Simulation summary

Within r²SCAN, PrTaO₄ [P2₁/c, No. 14] (remark: 4f moments left out) is found to have a net moment per formula unit of 0.00 μB. MnAl [Pm-3m, No. 221] was studied in LAK (remark: another spin order may be lower), where its magnetic moment per formula unit equals 3.42 μB. Ni₂Ge [P6₃/mmc, No. 194] was studied in r²SCAN, where its magnetic moment per formula unit equals 0.00 μB. Within r²SCAN, KMn2CuP2 [I4/mmm] is found to have a magnetic moment per formula unit of 0.00 μB. Within r²SCAN, Ni₂Pd₉Pt [P4/mmm, No. 123] is found to have a magnetic moment of 5.59 μB per formula unit. Within r²SCAN, Ca₂TiO₄ [Pbam, No. 55] is found to have a magnetic moment per formula unit of 0.00 μB. Within r2SCAN+U, Al₂MoF₉ [P-3m1, No. 164] is found to have a total spin moment of 0.00 μB per formula unit. Within LDA, Li5IrO4 [C2/m] (remark: other calculations of this phase find no net moment) is found to have a net moment of 1.95 μB/formula unit. Within r²SCAN, Ti₃Nb₃Sn₂ [Pmm2, No. 25] is found to have a net moment of 3.48 μB/formula unit. Within r2SCAN+U, NiCrSiO₅ [C2/c, No. 15] is found to have a total spin moment of 0.00 μB/formula unit. Hf₃FeRu₂ [P4/mmm, No. 123] was studied in r²SCAN, where its magnetic moment per formula unit equals 0.00 μB. Within PBEsol, Rb2NaCuF6 [Fm-3m] (remark: other calculations of this phase find no net moment) is found to have a total spin moment of 2.0 μB per formula unit.